We ran r²SCAN+rVV10 on trigonal Ba$_2$LiNa$_6$ (P-3m1, no. 164) and found that its bulk modulus is 9 GPa.
We ran r2SCAN on ZrGe on AlN(000-1) and found that its interfacial energy γ is 2.33 J m⁻².
When tetragonal Ag$_3$La$_4$Zn (P4/mmm, no. 123) (8 GPa) is calculated with r2SCAN, the cell parameter a is 3.673 Å, the lattice parameter c is 14.45 Å, the density ρ is 8.046 g/cm^3, the mean NN distance is 3.151 Å, the smallest first-neighbour distance of lanthanum is 3.102 Å and the longest center-to-vertex distance in the La coordination polyhedron is 3.697 Å.
We ran HSE06 on BiScO3 (R3c) and found that its calculated direct band gap is 4.33 eV and its calculated band gap including spin-orbit coupling is 3.79 eV.
We ran r²SCAN+rVV10 with HSE06 band edges on the Ca$_3$GeO(110)/MgAl$_2$Se$_4$(0001) heterojunction and found that its valence-band offset (Ca$_3$GeO minus MgAl$_2$Se$_4$) is 2.10 eV and its conduction-band offset (Ca$_3$GeO minus MgAl$_2$Se$_4$) is 0.75 eV.
We ran r2SCAN on monoclinic BH$_3$Li (C2/m, no. 12) and found that its hole effective mass m$_h$* at 19° from the (001) normal is 0.48 mₑ, its hole effective mass along [010] is 4.2 mₑ and its m$_h$* (19° from a) is 4.3 mₑ.
We ran r²SCAN+U on TlCr3O8 (P-3) and found that its in-plane (ab) electron effective mass is 2.2 mₑ and its electron effective mass along c is 6.2 mₑ.
We ran r²SCAN with HSE06 band edges on Cd on V's site in brannerite-type CdV2O6 (C2/m) and found that its (+/0) donor level above the valence band is 0.41 eV, its (+/0) donor level below the conduction band is 3.28 eV, its (0/-) acceptor level above the valence band is 2.03 eV, its (0/-) acceptor level below the conduction band is 1.66 eV, its (-/3-) transition level above the valence band is 2.15 eV and its (-/3-) transition level below the conduction band is 1.54 eV.